Computed values

When orthorhombic AuCdCsTe2 (Cccm, orthorhombic) is calculated with HSE06, on the structure from r2SCANh, of the electrons alone, at long wavelengths, the refractive index in HSE06 is 2.336 and the birefringence in HSE06 is 0.283.